First-principles data

Q: What does r2SCAN meta-GGA give for monoclinic Ag3F8 (P21/c)?
A: The elastic stiffness C46 is 1.2 GPa.

Task: estimate the PET-OMat-S (machine-learned potential) result for tetragonal ScZrAu6 (P4/mmm).
Answer: incompressibility 110 GPa

Task: estimate the r2SCAN+U result for tetragonal FeTiWO6 (P42nm).
Answer: EFG Vzz (W) -2.58 ×10²¹ V/m² and quadrupole asymmetry parameter for tungsten 0.97

Task: estimate the r2SCAN+rVV10 result for amorphous La60Al33Sc7 oxynitride with 43% N (remark: a learned potential made the glass).
Answer: material density 5.392 g cm⁻³, Young's modulus 93.496 GPa, average cation coordination number 5.362, average bond length d_avg 2.322 Å and formation energy relative to the pure elements -2.599 eV per atom

Q: What does r2SCAN meta-GGA give for a neutral Ga vacancy in GaNb4Se8 (F-43m) (Ga-rich) (remark: Another defect let the crystal relax to a form that is 10 meV per atom lower, so the crystal is unstable at 0 K)?
A: The energy of formation with atoms fixed at their unrelaxed positions is 1.99 eV.

Task: estimate the r2SCAN+U result for cubic Mg6NiO8 (Fm-3m) (300 K).
Answer: frequency ω at which the normalized cumulative κL of 100 nm grains reaches 50% 167 cm⁻¹ and frequency ω at which the normalized cumulative κL of 100 nm grains reaches 90% 418 cm⁻¹

Q: What does r2SCAN+rVV10 with HSE06 band edges give for fluorine at the tellurium position in sulvanite-type Cu3VTe4?
A: The no-phonon line energy for electron trapping by the defect in charge state +1 is 0.74 eV, the reorganisation energy λ for electron capture by a centre of charge +1 is 0.06 eV, the Eem (radiative e⁻ capture, initial charge +1) is 0.67 eV and the spectral width of the emission at T = 300 K (e⁻ capture, initial q = +1) is 0.13 eV.

Task: estimate the r2SCAN meta-GGA result for BeGeAsP (Cc) (at 300 K).
Answer: κL,a 47 W/(m K), lattice thermal conductivity along the b axis 47 W/(m K) and κL along c 50 W/(m K)

Q: What does r2SCAN meta-GGA give for triclinic CaAsP2 (P-1) (remark: may be too low, without LO-TO splitting)?
A: The upper limit of the phonon spectrum is 451 cm⁻¹.

Task: estimate the r2SCAN+rVV10 result for orthorhombic KMnAuS2 (Cmme).
Answer: energy above hull (E_hull) 0.0 meV atom⁻¹, atomization energy per atom 3.84 eV per atom, D_calc 5.17 g cm⁻³ and formation energy with SOC -0.968 eV per atom

Task: estimate the r2SCAN+rVV10 result for monoclinic Ca5YTe6 (C2/m).
Answer: elastic stiffness C46 13.1 GPa

Q: What does r2SCAN meta-GGA give for chalcopyrite Ga0.5Al0.5N (remark: without LO-TO splitting)?
A: The highest-frequency Γ mode without LO–TO splitting is 730 cm⁻¹.

Q: What does r2SCAN+rVV10 with HSE06 band edges give for bromine at the sulfur position in monoclinic BS2 (P21/c) (Wyck. 4e, frac. coords [0.24, 0.03, 0.27])?
A: The (+/0) thermodynamic transition level above the valence band edge is 1.08 eV, the (+/0) thermodynamic transition level below the conduction band edge is 2.19 eV, the (0/-) thermodynamic transition level above the valence band edge is 1.67 eV and the (0/-) thermodynamic transition level below the conduction band edge is 1.60 eV.

Task: estimate the r2SCAN meta-GGA result for rhombohedral Mg2Cd3STe4 (R3m) (remark: without LO-TO splitting).
Answer: highest-frequency Γ mode without LO–TO splitting 299 cm⁻¹

Task: estimate the r2SCAN+rVV10 result for monoclinic ordered LaSb0.2P0.8 (C2/m).
Answer: enthalpy of formation -1.7 eV per atom

Task: estimate the r2SCAN meta-GGA result for La2Ni5Pt5 (Pmmm).
Answer: worst-axis ρ0λ 20.8 ×10⁻¹⁶ Ω m² and spin polarization P of the electric current 15 %

Q: What does r2SCAN meta-GGA give for orthorhombic Ca2NbWN5 (Cmc21)?
A: The EFG Vzz (Nb) is 8.43 ×10²¹ V/m², the quadrupole asymmetry parameter for niobium is 0.21, the absolute value of the nuclear quadrupole coupling constant of niobium is 65.2 MHz, the Nb NQR frequency ν_NQR (highest line) is 10.8 MHz, the EFG Vzz (W) is 24.1 ×10²¹ V/m² and the quadrupole asymmetry parameter for tungsten is 0.41.

Task: estimate the r2SCAN and r2SCAN+rVV10 result for orthorhombic InI (Cmcm).
Answer: static dielectric constant κ 44
When InI (Cmcm) is measured, the static permittivity is 26 (orthorhombic, 298 K).

Task: estimate the r2SCAN meta-GGA result for DyPtAs (P63/mmc).
Answer: relative increase in electrical resistivity with temperature at 300 K 0.35 % per K, volume resistivity at 77 K 9.4 μΩ·cm, electrical resistivity ρ at 300 K of a 8 nm wire oriented along the most favourable of the three axes 54 μΩ·cm, current-weighted electron mean free path at 300 K 8.7 nm, τ_Drude (300 K) 12 fs and electronic contribution to the thermal conductivity at 300 K (Wiedemann–Franz law) 16 W/(m K)

Task: estimate the r2SCAN meta-GGA result for CrB-type YSi.
Answer: unscreened Drude ħω_p 3.78 eV, smallest principal value of unscreened ħω_p 2.05 eV, lowest bulk plasmon energy 14.92 eV, solar absorptivity of the opaque material 52 %, fraction of daylight transmitted by a 10-nm-thick film 32 % and bandwidth of hyperbolic dispersion 0.38 eV

Q: What does r2SCAN meta-GGA give for orthorhombic NiPt2 (Pnma)?
A: The 3d orbital population per Ni atom (occupied states) is 8.7, the nickel 3d band centre (filled states only, Fermi level at zero) is -2.24 eV, the 5d orbital population per Pt atom (occupied states) is 9.0 and the platinum 5d band centre (filled states only, Fermi level at zero) is -3.54 eV.

Q: What does r2SCAN meta-GGA give for orthorhombic Nb5Rh6Sn (Cmmm)?
A: The worst-axis ρ0λ is 24.0 ×10⁻¹⁶ Ω m².

Task: estimate the r2SCAN meta-GGA result for monoclinic KYSiS4 (P21) (300 K).
Answer: κL,a 1.5 W/(m K), lattice thermal conductivity along the b axis 1.4 W/(m K) and κL along c 0.65 W/(m K)

Task: estimate the HSE06 hybrid DFT result for tetragonal Gd3HfO (P-4m2).
Answer: V/N 24 Å3/atom

Q: What does r2SCAN+rVV10 give for monoclinic Tl2GdP2S7 (C2/m)?
A: The magnetic moment is 0.6 Bohr magnetons per atom.

Task: estimate the HSE06+D3 result for monoclinic ordered InTe0.5Se0.5 (Cm).
Answer: lowest zone-center optical phonon frequency (negative if imaginary) 61.39 cm⁻¹

Q: What does HSE06 hybrid DFT give for HfTiO4 (Pmn21)?
A: The calculated bandgap energy is 3.1 eV.
Measurements on HfTiO4 (orthorhombic, Pbcn) find an optical gap of 3.42 eV (nanostructure, nanocrystalline sputtered film, allowed indirect transition, optical transmission).

Q: What does r2SCAN+rVV10 give for the Sn (100)/Cu2SiS3 (010) interface (remark: this method failed a lab check: work of separation)?
A: The W_sep is 0.697 J/m^2.

Task: estimate the HSE06 hybrid DFT result for the (11-20) surface of BaPtZn (P-6m2) (4.4 Å film).
Answer: work function φ 2.6 eV

Q: What does r2SCAN+rVV10 give for orthorhombic Rb5PSe4Cl2 (Amm2)?
A: The energy offset between the first and second valence bands is 0.14 eV.

Task: estimate the HSE06 + spin-orbit coupling result for p-type transport in tetragonal AgGa2AsSe2 (I-4m2).
Answer: peak τ-scaled power factor σS²/τ at 300 K 8.1 ×10¹⁰ W/(m K² s), peak τ-scaled power factor σS²/τ at 600 K 26 ×10¹⁰ W/(m K² s) and peak τ-scaled power factor σS²/τ at 900 K 47 ×10¹⁰ W/(m K² s)

Task: estimate the GGA-PBEsol result for triclinic In5AlAs2P4 (P1).
Answer: me* 0.06 m0